DFT results

RPBE predicts that the (110) surface of Co2CrGe (Fm-3m) (slab: large) has a DFT-RPBE adsorption energy E_ads of N of -1.33 eV, a DFT-RPBE adsorption energy E_ads of O of -0.88 eV and a RPBE adsorption energy of N relative to that of O of -0.45 eV.

RPBE gives the (116) surface of HfTiGa4 (I-4m2) a DFT-RPBE adsorption energy E_ads of N of -1.20 eV.